Within r²SCAN+rVV10, Rb3AlAs2 (space group Ibam) is found to have a total spin moment of 0.00 μB per formula unit.

lanthanum titanium ruthenium oxide (LaTi₂RuO₆) (space group Cm, No. 8) was studied in DFT (PBEsol) (remark: another spin order may be lower), where its total spin moment equals 3.0 μB per formula unit.

Within optB86b-vdW, 9R-BaRuO3 (space group R-3m) (remark: in its own antiferromagnetic order) is found to have a total spin moment of 0.00 μB per formula unit.

Within DFT (PBEsol), indium gallium titanium antimonide (In₂Ga₃TiSb₆) (space group Pmm2, No. 25) (remark: another spin order may be lower) is found to have a total spin moment of 0.94 μB per formula unit.